r²SCAN predicts that tetragonal VFeNi<sub>2</sub> (P4/mmm) has an ε<sub>1</sub> at 633 nm of 0.65 and an absorptive part ε<sub>2</sub> of the complex permittivity for 633 nm light of 44.
r²SCAN predicts that orthorhombic LaNi<sub>2</sub>In<sub>5</sub> (Immm) has an ε<sub>1</sub> at 633 nm of -0.97 and an absorptive part ε<sub>2</sub> of the complex permittivity for 633 nm light of 21.
r²SCAN predicts that trigonal YMgNi<sub>2</sub>Ga<sub>2</sub> (P-3m1) has an ε<sub>1</sub> at 633 nm of -7.8 and an absorptive part ε<sub>2</sub> of the complex permittivity for 633 nm light of 13.
r2SCAN+rVV10 predicts that monoclinic La<sub>5</sub>Se<sub>7</sub> (C2/m) has an ε<sub>1</sub> at 633 nm of 6.9 and an absorptive part ε<sub>2</sub> of the complex permittivity for 633 nm light of 0.71.